{"formula": "ZnLiNaS2", "sg": "P3m1, no. 156", "xc": "DFT-PBEsol", "harmonic mean of the directional hole effective masses [m_e]": 0.691}
{"formula": "ordered Zr2Ge0.5Si0.5", "sg": "P4/mcc, no. 124", "case": "neutral germanium-on-silicon antisite defect, 24-atom simulation cell, with respect to the elemental phases", "xc": "DFT-HSE06", "remark": "doubtful: it includes the strain energy of another functional's geometry", "E_f [eV]": 0.1}